Formula & Symmetry & Case & Theory & Mean relative phonon linewidth at 300 K (BTE, machine-learning potential) [%] \\
\hline
Ag1 Cs1 Hg1 Te2 & #62 & temperature: 300 & Boltzmann equation in PET-MAD, on a structure that the potential relaxed and DFT didn't & 13.94 \\